NbV3C2As2 (space group P3m1, #156) by r2SCAN → field gradient Vzz (Nb) 2.71 ×10²¹ V/m², field gradient's asymmetry (Nb) 0.00, quadrupole coupling size (Nb) 21.0 MHz, highest NQR line (Nb) 3.49 MHz
ZrMoSe4 (space group P-6m2, #187) by HSE06 (remark: doubtful: it includes the strain energy of another functional's geometry) → formation energy -0.97 eV/atom
Pd3Ag (space group Pm-3m, #221) by HSE06 → formation energy -0.07 eV/atom
YCu2Ge2 (101) surface (space group I4/mmm, #139), terminated by a half layer of Y over Cu by r2SCAN → surface energy 1.41 J/m2
LaScNi2P2 (space group P-3m1, #164) by r2SCAN → mean Bader basin volume (La) 20.8 Å³, mean Bader basin volume (Sc) 10.4 Å³, mean Bader basin volume (Ni) 14.4 Å³, mean Bader basin volume (P) 20.2 Å³
HfPt2Se4Te2 (space group Cm, #8) by vdW-DF-C09 → density of states within about 0.2 eV of the Fermi level 0.178 states/eV per atom
La2NiZrS5 (space group Cmc2_1, #36) by r2SCAN → electrons per atom (filled shells, S 3p) 4.6, band centre from the Fermi level (filled shells, S 3p) -3.98 eV
antiperovskite Sr3BiN by r²SCAN + SOC (remark: The undoped crystal's own electrons and holes change the coefficient by 10 μV/K or more up to 10¹⁸ per cm³ at 600 K and up to 10¹⁹ at 900 K, and the second set's often at heavier doping and lower temperature too. Those values hang on the gap, and on giving electrons and holes the same relaxation time. r2SCAN usually makes a gap too narrow. HSE06 gives these bands a gap of 0.58 eV) → undoped Seebeck coefficient (300 K) 126 μV/K, undoped Seebeck coefficient (600 K) 41 μV/K, undoped Seebeck coefficient (900 K) 0 μV/K
Ca2AlTaO6 (space group P2_1/c, #14) by r2SCAN → electron effective mass 1.80 m_e
Ba4Zn3 (space group R-3m, #166) by r2SCAN → nearest neighbours (Ba–Zn) 3.45 Å
Co2VO3(PO4) (space group Cm, #8) by HSE06 → theoretical least direct gap 3.22 eV
MgHgSi2As4 (space group I-4, #82) by r²SCANh → electronic permittivity 10.63, lowest optical vibration at Γ 50 cm⁻¹, highest vibration at Γ, with the longitudinal shift 412 cm⁻¹
Y10Si6B (space group P-31m, #162) by r2SCAN → magnetic moment 0.03 μB/atom
BaPd3Sn2 (space group P6/mmm) by r2SCAN → colour CIELAB (L*) 78, colour CIELAB (a*) -3, colour CIELAB (b*) 7, colour CIELAB (C*) 8
HgO (space group P3_221, #154), electrons in the conduction band by r²SCAN + SOC → highest power factor over relaxation time (300 K) 8.8 ×10¹⁰ W/(m K² s), highest power factor over relaxation time (600 K) 20 ×10¹⁰ W/(m K² s), highest power factor over relaxation time (900 K) 33 ×10¹⁰ W/(m K² s)
Ba8Sb4H2O (001) surface (space group I4/mmm, #139), terminated by Ba over Sb, from the bulk band edges by r²SCAN+rVV10 → surface ionization energy 3.52 eV